Calculated properties

We ran r2SCAN meta-GGA on a neutral missing Au atom in MgAgAs-type ScAuSn (gold-rich environment) and found that its formation energy is 2.06 eV. When Ni₂CoSi (space group F-43m) is calculated with MACE-MPA-0 (machine-learned potential), the elastic constant C11 is 222.3 GPa, the elastic constant C12 is 228.4 GPa and the elastic constant C44 is 117.7 GPa.